{"formula": "K3CuCd2F9", "sg": "C2/m", "xc": "r2SCAN", "electron density of states mass [m_e]": 6.8, "effective density of conduction states at 300 K [per cm³]": 4.4e+20, "distance to the next conduction band of its spin [eV]": 1.59, "hole mass [m_e]": 3.4, "hole density of states mass [m_e]": 4.9, "effective density of valence states at 300 K [per cm³]": 2.8e+20}
{"formula": "Cs₃NpO₂Cl₄", "sg": "C2/c", "xc": "r2SCAN+rVV10", "electron density of states mass [m_e]": 18, "effective density of conduction states at 300 K [per cm³]": 2e+21, "distance to the next conduction band of its spin [eV]": 0.00, "distance to the conduction bottom of the other spin [eV]": 0.18, "hole density of states mass [m_e]": 20, "effective density of valence states at 300 K [per cm³]": 2.3e+21}